First-principles data

Crystal & Symmetry & Method & Resistivity times mean free path along worst axis [×10⁻¹⁶ Ω m²] & Spin polarisation of current [%] \\
\hline
YCo$_4$B & P6/mmm, #191 & r2SCAN meta-GGA & 17.3 & 44 \\